Computed values

the Bethe-Salpeter equation (on r²SCAN's bands) predicts that YSc3O6 in Ia-3, #206 (gap: G0W0) has a BSE binding energy of the lowest singlet exciton of 0.577 eV, an E(first non-dark singlet) − E(S_1) of 201 meV and an exciton singlet–triplet splitting of 29.3 meV.
the Bethe-Salpeter equation (on r²SCAN's bands) gives K2SrCr2O8 in R-3m a BSE binding energy of the lowest singlet exciton of 2.677 eV, an energy of the first bright exciton relative to the lowest singlet exciton of 354 meV, an E(first non-dark singlet) − E(S_1) of 354 meV and an exciton singlet–triplet splitting of 462.7 meV.
the Bethe-Salpeter equation (on r²SCAN's bands) gives K2NaGaH2F4 in I4/mmm a BSE binding energy of the lowest singlet exciton of 1.532 eV, an energy of the first bright exciton relative to the lowest singlet exciton of 225 meV, an E(first non-dark singlet) − E(S_1) of 225 meV, a total oscillator strength of the lowest bright exciton of 4.57 per nm³, a f_osc (first bright exciton, optimal polarization) of 13.7 per nm³ and an exciton singlet–triplet splitting of 1103.4 meV.
the Bethe-Salpeter equation (on r²SCAN's bands) gives Cs2NdIO6 in Fm-3m, #225 (gap: G0W0) a BSE binding energy of the lowest singlet exciton of 0.800 eV, an energy of the first bright exciton relative to the lowest singlet exciton of 659 meV, an E(first non-dark singlet) − E(S_1) of 659 meV, a total oscillator strength of the lowest bright exciton of 1.06 per nm³, a f_osc (first bright exciton, optimal polarization) of 1.1 per nm³ and an exciton singlet–triplet splitting of 307.0 meV.